r2SCAN gives Ag2GeS4Sn (Pmn21) a 1D RMS atomic displacement (Sn, 0 K) of 4.6 pm and a 1D RMS atomic displacement (Sn, 300 K) of 13.3 pm. r2SCAN predicts that C2CaK2O6 (R-3m) has a 1D RMS atomic displacement (Ca, 0 K) of 4.8 pm and a 1D RMS atomic displacement (Ca, 300 K) of 9.2 pm. r2SCAN predicts that wurtzite gallium monoarsenide (P63mc) has a 1D RMS atomic displacement (Ga, 0 K) of 4.3 pm, a 1D RMS atomic displacement (Ga, 300 K) of 9.2 pm, a 1D RMS atomic displacement (As, 0 K) of 4.0 pm and a 1D RMS atomic displacement (As, 300 K) of 8.5 pm.